Calculated properties

Calculations on interstitial Si in diamond cubic Si in Fd-3m (in the growth that favours it most) with r2SCAN with HSE06 band edges (remark: further charges may be stable) yield a defect formation enthalpy with the Fermi energy at midgap of 3.86 eV.
Calculations on the Pb_Bi defect in monoclinic Bi₂O₃ in No. 14 (4e position (0.21, 0.59, 0.07), grown under conditions most conducive to this defect) with r2SCAN with HSE06 band edges (remark: further charges may be stable) yield a defect formation enthalpy with the Fermi energy at midgap of 0.11 eV.